Simulation summary

compound & space group & system & functional & remark & result \\
\hline
CrCuNi2 & F222 & - & PBEsol & - & density 8.710 g/cm³; mean distance to the nearest neighbour 2.475 Å; lattice constant a 4.949 Å; lattice constant b 4.954 Å; lattice constant c 7.244 Å; mean distance from the Cu site to its 12 nearest neighbours 2.505 Å \\
a-Ta$_{65}$Ir$_{21}$Si$_{14}$ & - & - & r²SCAN & a learned potential made the glass & density 15.9 g/cm³ \\
Y$_6$N$_3$S$_2$O & C2/m & - & r²SCAN & - & density 5.459 g/cm³; mean distance to the nearest neighbour 2.467 Å; lattice constant a 6.200 Å; lattice constant b 10.72 Å; lattice constant c 6.340 Å; β of the conventional cell 108.9 ° \\
Ba$_3$Zn & P4/mmm & - & r²SCAN & - & density 4.02 g/cm³ \\
orthorhombic HoPd2Ge & Pnma & - & r²SCAN & - & density 10.41 g/cm³; energy above competing phases -8 meV/atom; states at Fermi level 0.30 per eV per atom \\
melt-quenched amorphous Ge$_{30}$As$_{30}$Te$_{28}$Se$_{12}$ & - & - & r2SCAN+rVV10 & a learned potential made the glass & density 5.063 g/cm³; Young's modulus 26.115 GPa; mean coordination 2.900; mean bond length 2.540 Å; formation energy 0.029 eV/atom \\
TiNb$_2$O$_5$ & R$\bar{3}$ & - & r2SCAN+U & - & density 5.22 g/cm³; energy above competing phases 32 meV/atom \\
AlNi$_4$Dy & Cmmm, No. 65 & - & r²SCAN & - & density 8.55 g/cm³; energy above competing phases -25 meV/atom; states at Fermi level 0.48 per eV per atom \\
MgGaAlO$_4$ & P4$_1$22 & - & r²SCAN & - & density 4.44 g/cm³; cohesive energy 5.60 eV/atom \\
Mg4V2O9 & P-3c1 & - & r²SCAN & - & density 3.83 g/cm³; energy above competing phases 70 meV/atom; cohesive energy 5.57 eV/atom \\
Cs$_2$NaMoCl$_6$ double perovskite & Fm$\bar{3}$m & - & r2SCAN+U+rVV10 & - & density 3.56 g/cm³; energy above competing phases -31 meV/atom \\
SrLa$_4$AcGa$_5$HfO$_{18}$ & P3 & - & r²SCAN & - & density 7.64 g/cm³; energy above competing phases 16 meV/atom; cohesive energy 6.16 eV/atom \\
Sn5SbTe4 & I4/mmm & - & r²SCAN & - & density 6.46 g/cm³; energy above competing phases 26 meV/atom; cohesive energy 2.98 eV/atom; states at Fermi level 0.24 per eV per atom \\
Cr$_2$Sb$_2$O$_{11}$ & R$\bar{3}$m & - & r2SCAN+U & - & density 3.99 g/cm³; energy above competing phases 112 meV/atom \\
ZrWO$_5$ & P2$_1$/c & - & r2SCAN+rVV10 & - & density 6.95 g/cm³; energy above competing phases 38 meV/atom; cohesive energy 7.01 eV/atom \\
CaLaCrTiO$_6$ & Pc & - & r2SCAN+U & - & density 5.40 g/cm³; energy above competing phases 2 meV/atom \\
melt-quenched amorphous (HfO$_2$)$_{0.8}$(TiO$_2$)$_{0.2}$ & - & - & r2SCAN+rVV10 & a learned potential made the glass & density 8.432 g/cm³; Young's modulus 138.586 GPa; mean coordination of the cations 6.222; mean bond length 2.072 Å; formation energy -3.638 eV/atom \\
TiNb$_2$N$_4$ & Cmcm & - & r²SCAN & - & density 6.49 g/cm³; energy above competing phases 142 meV/atom; cohesive energy 6.48 eV/atom; states at Fermi level 0.32 per eV per atom \\
MnRhZn$_6$ & Fm$\bar{3}$m & - & r²SCAN & - & density 8.41 g/cm³; cohesive energy 2.40 eV/atom \\
CrWF$_7$ & P$\bar{1}$ & - & r2SCAN+U+rVV10 & - & density 5.28 g/cm³; energy above competing phases 25 meV/atom \\
TiRuSi & I4mm & - & r²SCAN & - & density 7.101 g/cm³; mean distance to the nearest neighbour 2.541 Å; lattice constant a 2.963 Å; lattice constant c 9.434 Å; mean distance from the Ti site to its 14 nearest neighbours 2.819 Å \\
Te$_3$SO$_{12}$ & P$\bar{1}$ & - & r2SCAN+D4 & - & density 5.23 g/cm³; energy above competing phases 27 meV/atom \\
Ti$_4$Fe$_2$IrRh & P4/mmm & 1 + 1 superlattice & PBEsol & - & density 9.125 g/cm³; mean distance to the nearest neighbour 2.604 Å; lattice constant a 4.258 Å; lattice constant c 6.004 Å; mean distance from Ir to its 8 nearest neighbours 2.606 Å; mean distance from Rh to its 8 nearest neighbours 2.604 Å \\
MgHg3S2Se2 & R-3m & - & r²SCAN & - & density 8.157 g/cm³; mean distance to the nearest neighbour 2.764 Å; lattice constant a 3.917 Å; lattice constant c 38.99 Å; mean distance from the Hg site to its 6 nearest neighbours 2.827 Å \\